Simulation summary

| compound | space group | case | functional | remark | result |
|---|---|---|---|---|---|
| antiferroelectric ZrPbO3 (001) | - | Pb2O2-terminated, with 2 O beneath, from the bulk band edges | HSE | - | surface ionization energy 5.2 eV |
| SrMo6Te8 | R-3 | - | r²SCAN+rVV10 | - | quadrupole coupling size (Mo) 1.86 MHz; highest NQR line (Mo) 0.543 MHz |
| Hg6S3Se2Te | R3m, #160 | - | Stillinger-Weber (force field) | - | shear modulus (Hill average) 19.00 GPa; Young's modulus (Hill average) 51.24 GPa; elastic constant C11 81.00 GPa; elastic constant C12 44.42 GPa; elastic constant C13 41.62 GPa; elastic constant C33 89.89 GPa |
| NaSnVCl6 | P-31c | - | r²SCAN+U+rVV10 | - | mean Bader charge (Na) 0.88 e; mean Bader charge (Sn) 1.40 e; mean Bader charge (V) 1.79 e; mean Bader charge (Cl) -0.68 e |
| C12H12BiBr3N2 | P-1 | - | r²SCAN+rVV10 | - | shear modulus 7.1 GPa; Young's modulus 18.3 GPa; Poisson ratio 0.30; density 2.75 g/cm³; hydrostatic bulk modulus 10.5 GPa; universal anisotropy index 12 |
| Co21Cr2B6 | Fm-3m, #225 | - | r²SCAN | - | electrons per atom (filled shells, Cr 3d) 5.0; band centre from the Fermi level (filled shells, Cr 3d) -2.79 eV; electrons per atom (filled shells, Co 3d) 7.8; band centre from the Fermi level (filled shells, Co 3d) -2.71 eV; electrons per atom (filled shells, B 2p) 2.9; band centre from the Fermi level (filled shells, B 2p) -4.79 eV |
| GaInPd2Ba | P4/nmm, #129 | - | r²SCAN | - | volume 23 Å³ per atom |
| Cs2Br5Cl12 | C2/m, #12 | - | r²SCAN+rVV10 | - | energy above hull 71 meV/atom; cohesive energy 1.89 eV/atom; density 3.04 g/cm³ |
| MoLiSiO4 | Cmcm, #63 | - | r²SCAN+U | - | mean Bader charge (Li) 0.90 e; mean Bader charge (Mo) 2.02 e; mean Bader charge (Si) 3.31 e; mean Bader charge (O) -1.56 e |
| Zn12RuMg6 | R-3, #148 | - | r²SCAN | - | nearest neighbours (Zn–Zn) 2.53 Å; nearest neighbours (Ru–Zn) 2.59 Å; nearest neighbours (Mg–Zn) 2.76 Å |
| Ca3LiP2H | Pnma, #62 | - | r²SCAN | - | distance to the next valence band 0.00 eV |
| Sr2MnO4 | I4/mmm | -1.2% biaxial strain in the (100) plane | r²SCAN | not the ground state | lowest optical phonon at the zone centre (negative if imaginary) 135.4 cm⁻¹ |
| Ti2V2C3 | C2/m | - | r²SCAN | - | colour CIELAB (L*) 75; colour CIELAB (a*) 0.00; colour CIELAB (b*) 1; colour CIELAB (C*) 1 |
| TlRhRuTi | F-43m, #216 | - | r²SCAN | - | bulk modulus 200 GPa |
| Pd4Ti3Sb4 | I-42m, #121 | - | r²SCAN | - | refractive indices for light polarised (across c) 4.509; refractive indices for light polarised (along c) 4.467 |
| IrDySi3 | I4mm, #107 | - | r²SCAN | - | plasma frequency 4.19 eV; rms Fermi velocity 6.79 ×10⁵ m/s; resistivity times mean free path 20.0 ×10⁻¹⁶ Ω m²; lowest plasma frequency 4.15 eV; highest plasma frequency 4.21 eV; resistivity times mean free path along best axis 18.5 ×10⁻¹⁶ Ω m² |
| In6AlN3As4 | R3m | - | mBEEF | - | calculated band gap 0.0 eV |
| Ge27Si22Sb12Se39 glass | - | - | r²SCAN+rVV10 | a learned potential made the glass | harmonic heat capacity (100 K) 0.214 J/(g K); harmonic heat capacity (150 K) 0.265 J/(g K); harmonic heat capacity (200 K) 0.293 J/(g K); harmonic heat capacity (250 K) 0.310 J/(g K); harmonic heat capacity (300 K) 0.321 J/(g K); harmonic heat capacity (400 K) 0.333 J/(g K) |
| SnNiMg2 | P63/mmc, #194 | - | r²SCAN | - | states at Fermi level with spin-orbit coupling 0.28 per eV per atom |
| Ag2BaGeSe2S2 | C2, #5 | - | r²SCAN+rVV10 shifted to the HSE06 gap | - | refractive index at 589 nm (nearly perpendicular to the bc plane) 2.57; refractive index at 589 nm (at 5° from c) 2.84; refractive index at 589 nm (along b) 2.85 |
| MgCdZn4Te6 | P3m1 | - | SevenNet-0 (machine-learned potential) | - | lowest optical phonon at the zone centre (negative if imaginary) 19.81 cm⁻¹ |
| Re(0001) deposited on C-terminated tungsten carbide-structured WC(0001) | - | - | r²SCAN+rVV10 | - | work of separation 6.94 J/m²; work of adhesion (at most twice the metal's surface energy) 6.41 J/m²; contact angle 0 degrees; spacing 1.49 Å |
| Ca2Zn6In | P-3m1 | - | r²SCAN | - | shear modulus 13.6 GPa; Young's modulus 37.9 GPa; Poisson ratio 0.39; density 5.60 g/cm³; hydrostatic bulk modulus 58.2 GPa; universal anisotropy index 22 |
| Mo3Ti3CN5 | P3m1, #156 | - | RPA@r²SCAN | - | formation energy -0.9 eV per atom |